Sr4CaS5 (I4/mmm) was studied in WC, where its volume of the conventional unit cell equals 520.6 Å³ and its number of atoms in the cell equals 20.
Within r²SCAN, IrGaGe (C2/m) is found to have a cell volume V of 194.2 Å³ and a number of atoms in the cell of 12.
Within GGA-PBE, Cd4Se3S (P-43m) is found to have a unit cell volume of 233.9 Å³, a number of formula units Z of 1 and a volume per atom of 29.23 Å³.
Rb₃Fe₂O₅ (Cm, no. 8) was studied in r²SCAN+U, where its cell volume V (20 atoms) equals 447.0 Å³ and its volume per atom equals 22.35 Å³.
Within r²SCAN, CsHf₃Bi₄Sb (Pmmm, no. 47) is found to have a unit cell volume of 307.9 Å³ and a number of atoms in the cell of 9.
Within r²SCAN, W₈ReAl₂Si₆ (I4mm, no. 107) is found to have a unit cell volume of 485.9 Å³ and a number of atoms in the cell of 34.
Within r²SCAN, Tm₃Co₂Si₇ (Cmmm, no. 65) is found to have a unit cell volume of 381.4 Å³ and a number of atoms in the cell of 24.
Within GGA-PBE, RuRhTi₂ (P4/mmm, no. 123) is found to have a unit cell volume of 59.05 Å³ and a number of atoms in the cell of 4.
YScZn₄ (C2/m, no. 12) was studied in HSE, where its conventional cell volume equals 223.4 Å³ and its number of formula units Z equals 2.
Within Stillinger-Weber (force field), ZnTe (R3m, no. 160) is found to have a unit-cell volume (hexagonal axes) of 851.6 Å³ and a number of atoms in the cell of 30.
Within GGA-PBEsol, SnSiP₂ (I4̄2d, no. 122) is found to have a unit cell volume of 330.9 Å³ and a number of formula units Z of 4.
Within r²SCAN, La₂Ni₃Ge (P6̄m2, no. 187) is found to have a volume of the unit cell (Z = 1) of 120.7 Å³ and a volume per atom of 20.11 Å³.